DFT results

Y2Co2GeC (space group Immm) was studied in r²SCAN, where its Fermi-level density of states equals 0.23 per eV per atom. ferrobustamite (Ca5FeSi6O18) was studied in r²SCAN+U, where its mean Bader effective charge QB of Ca equals 1.64 e, its mean Bader effective charge QB of Fe equals 1.51 e, its mean Bader effective charge QB of Si equals 3.32 e and its mean Bader effective charge QB of O equals -1.65 e. Within r²SCAN, YCo3C (space group #221) is found to have a magnetization M of 0.73 μB per atom. A Te-on-Zn antisite in CdZnTe2 (space group #8) (Wyckoff position 2a (0.49, 0, 0.49)) was studied in HSE, where its (2+/1+) charge transition level above the VBM equals 0.15 eV, its (2+/1+) charge transition level below the CBM equals 1.68 eV, its (1+/0) charge transition level above the VBM equals 0.44 eV, its donor ionization energy (1+/0) equals 1.40 eV, its acceptor ionization energy (0/1-) equals 1.29 eV and its (0/1-) charge transition level below the CBM equals 0.54 eV. silicon pyrophosphate (SiP2O7) (space group #2) was studied in HSE, where its calculated direct band gap equals 7.84 eV. LaIrSi (space group P21/c) was studied in r²SCAN, where its resistivity × MFP, worst axis equals 42.1 ×10⁻¹⁶ Ω m². Within r²SCAN, Au2In3Al (space group #115) is found to have a reflection dip wavelength λ_dip of 650 nm and a reflectance R(λ_dip) of 47 %. Holes in the valence band of BaSi4O9 (space group #150) was studied in HSE06 + spin-orbit coupling, where its maximum power factor divided by relaxation time at 300 K equals 11 ×10¹⁰ W/(m K² s), its maximum power factor divided by relaxation time at 600 K equals 17 ×10¹⁰ W/(m K² s) and its maximum power factor divided by relaxation time at 900 K equals 19 ×10¹⁰ W/(m K² s). Within r²SCAN, Cr4C3O (space group #65) is found to have a volumetric mass density of 5.863 g cm⁻³, a mean distance to the closest neighbouring atom of 2.065 angstrom, a unit-cell edge length a of 5.904 angstrom, a b-axis length of 8.474 angstrom, a unit-cell parameter c of 2.944 angstrom and an average nearest-neighbor distance at the 6-coordinate Cr site of 2.096 angstrom. Zr2Ru5ZnSi2 (space group #127) was studied in r²SCAN (remark: elastically unstable), where its volumetric mass density equals 8.97 g cm⁻³. CdNpCl6 (space group #12) was studied in r²SCAN+rVV10, where its nearest-neighbour Np–Cl distance equals 2.58 angstrom and its nearest-neighbour Cd–Cl distance equals 2.61 angstrom. MgBeHfO4 (space group Pnma) was studied in r²SCAN+U, scaled to measurement, where its Mn²⁺ luminescence energy from r2SCAN+U equals 1.86 eV.